We ran vdW-DF3-opt1 on Al3As2Sb (Imm2, #44) and found that its calculated bandgap energy is 1.11 eV.
We ran r2SCAN on Zr2NiGeSi (C2/m, #12) and found that its imaginary part of the interband dielectric function at 0.5 eV is 43, its imaginary part of the interband dielectric function at 0.75 eV is 29, its imaginary part of the interband dielectric function at 1 eV is 24, its imaginary part of the interband dielectric function at 1.25 eV is 23, its imaginary part of the interband dielectric function at 1.5 eV is 22 and its imaginary part of the interband dielectric function at 2 eV is 21.
We ran HSE06 on a randomly mixed alloy of Ba0.25Sr0.75Bi2Ta2O9 (I4/mmm, #139) (remark: The cell didn't keep the structure that is given, since the atoms of one kind of site moved 0.44 Å together, so its values are those of a distorted form) and found that its calculated band gap in the presence of spin-orbit coupling is 3.34 eV and its calculated smallest valence-to-conduction band separation at the same k-point is 4.20 eV.
When MgZnSi2As4 (I-4, #82) is calculated with strained cells' stresses (r2SCAN), the longitudinal elastic stiffness given to AMSET is 122 GPa.
We ran r2SCAN on Gd3ScO6 (R-3, #148) (calculated at 600 K) and found that its third- to second-order force ratio F3/F2 in percent at classical thermal displacements is 20, its percentage contribution of four-phonon processes to the scattering of heat-carrying phonons is 5 and its coherences' conductivity κC as a percentage of total lattice thermal conductivity is 11.
When Ba2BiSb2 (Immm, #71) is calculated with r2SCAN+rVV10, the principal component of the electric field gradient at the barium site is 3.33 ×10²¹ V/m², the EFG asymmetry parameter η at the Ba site is 0.26, the absolute value of the nuclear quadrupole coupling constant of barium is 19.0 MHz, the highest pure quadrupole resonance frequency of barium is 9.61 MHz, the principal component of the electric field gradient at the bismuth site is -127 ×10²¹ V/m² and the EFG asymmetry parameter η at the Bi site is 0.30.
When holes in BeCdSn2P4 (I-4) is calculated with r2SCAN + spin-orbit coupling, the Seebeck coefficient at 600 K and a carrier concentration of 1e+18 cm⁻³ is 590 μV/K, the Seebeck coefficient at 600 K and a carrier concentration of 1e+19 cm⁻³ is 393 μV/K, the Seebeck coefficient at 600 K and a carrier concentration of 1e+20 cm⁻³ is 213 μV/K and the Seebeck coefficient at 600 K and a carrier concentration of 1e+21 cm⁻³ is 90 μV/K.
When TaMo8 (I4/mmm, #139) is calculated with optPBE-vdW, the E_f is -0.06 eV atom⁻¹.
We ran r2SCAN on CaCo2C2 (I4/mmm) and found that its worst-axis resistivity scaling figure of merit ρ0 × λ is 18.4 ×10⁻¹⁶ Ω m².
We ran r2SCAN on Ta2VRu5 (Pbam, #55) and found that its λ at the reflectance dip is 690 nm and its reflectance at the dip is 56 %.
When a scandium monovacancy complexed with hydrogen in an interstitial position in bixbyite scandium oxide is calculated with HSE06 (remark: the host may rearrange around v_Sc–H_i(+2); shallow levels aren't counted), the highest stable charge state q_max is 2 e.
When D022 titanium trialuminide (calculated at 300 K) is calculated with r2SCAN, the median phonon group velocity (heat-carrying modes, minimum-κ direction) is 3.2 km/s and the τ_median of heat carriers along the axis of smallest κ is 9.1 ps.